Ti4AgIn3 [I4/mmm]
functional: r²SCAN
electric field gradient Vzz at Ti: -0.99 ×10²¹ V/m²
asymmetry parameter η of the Ti EFG tensor: 0.88
Ti NQCC (absolute value): 5.93 MHz
highest pure quadrupole resonance frequency of titanium: 1.17 MHz
electric field gradient Vzz at Ag: -9.20 ×10²¹ V/m²
asymmetry parameter η of the Ag EFG tensor: 0.00